{"compound": "monoclinic Mn₄B₃", "space_group": "C2/c", "method": "PBE", "unit cell volume [Å³]": 240.2, "number of formula units Z": 4}
{"compound": "orthorhombic Ra₂ThTiO₆", "space_group": "Amm2", "method": "r²SCANh", "volume of the conventional unit cell (20 atoms) [Å³]": 341.0}
{"compound": "MgSnS2", "space_group": "P3m1", "method": "BEEF-vdW", "cell volume [Å³]": 102.8, "number of formula units Z": 1}
{"compound": "orthorhombic Cu₂S", "space_group": "Cmcm", "method": "SevenNet-l3i5 (machine-learned potential)", "cell volume [Å³]": 199.3, "number of formula units Z": 4, "volume per atom [Å³]": 16.60}
{"compound": "monoclinic SrPt₃Si", "space_group": "C2/m", "method": "r²SCAN", "cell volume V [Å³]": 368.8, "number of formula units Z": 4}
{"compound": "orthorhombic Sc₂Ni₃Rh₃B₄", "space_group": "Cmmm", "method": "PBEsol", "volume of the unit cell (Z = 2) [Å³]": 273.2}
{"compound": "orthorhombic Al₄CSO₃", "space_group": "Cmc2₁", "method": "LDA", "unit cell volume [Å³]": 477.3, "number of formula units Z": 4}
{"compound": "CaTaO2N", "space_group": "Pmc21", "method": "r²SCAN+D3", "conventional cell volume (20 atoms) [Å³]": 242.8, "volume per atom [Å³]": 12.14}
{"compound": "rhombohedral C₆H₁₂PON₃", "space_group": "R3m", "method": "r²SCAN+rVV10", "unit cell volume (hexagonal axes) [Å³]": 529.2, "number of atoms in the cell": 69, "volume per atom [Å³]": 7.670}
{"compound": "rhombohedral OsTlI₆", "space_group": "R3̄m", "method": "PBEsol", "unit-cell volume (hexagonal axes) [Å³]": 1072, "number of formula units Z": 3}
{"compound": "trigonal Nb₂InN", "space_group": "P3̄m1", "method": "r²SCAN", "volume of the unit cell [Å³]": 127.2, "number of atoms in the cell": 8}
{"compound": "ScPdGa", "space_group": "P-6m2", "method": "PBEsol", "volume of the unit cell (Z = 1) [Å³]": 50.71}